According to SevenNet-l3i5 (machine-learned potential), α-LiBi has a cell volume of 48.42 Å³, a number of atoms in the cell of 2 and a volume per atom of 24.21 Å³.
At the rVV10 level, NbMo2S3Te2Se (No. 8) shows a cell volume of 400.6 Å³ and a number of formula units Z of 2.
According to HSEsol, RbCdP (I41md) has a cell volume (12 atoms) of 329.5 Å³.
At the PBEsol level, cubic lanthanum titanium trioxide shows a cell volume (Z = 1) of 59.63 Å³ and a volume per atom of 11.93 Å³.
At the PBEsol level, the yttrium lutetium scandium oxide YLu2ScO6 (No. 146) shows a cell volume (hexagonal axes) of 421.2 Å³ and a number of formula units Z of 3.
According to r²SCAN, Y2H2SOSe2 (No. 6) has a cell volume of 151.2 Å³ and a number of formula units Z of 1.
According to r²SCAN, BaAg2GeSi (No. 107) has a cell volume of 223.8 Å³, a number of atoms in the cell of 10 and a volume per atom of 22.38 Å³.
According to r²SCAN, the radium magnesium sulfide RaMg2S3 (No. 71) has a cell volume (12 atoms) of 287.0 Å³.
According to SevenNet-l3i5 (machine-learned potential), HfSn2SiO8 (No. 10) has a cell volume of 137.0 Å³ and a number of atoms in the cell of 12.
According to PET-OMat-S (machine-learned potential), intermetallic CrPd3Pt (No. 8) has a cell volume (Z = 2) of 149.1 Å³.
According to r2SCAN+rVV10, Bi2Te3-type indium sesquitelluride has a cell volume (hexagonal axes, Z = 3) of 463.1 Å³.
According to PBEsol, scheelite lutetium orthoniobate has a cell volume (Z = 4) of 280.4 Å³.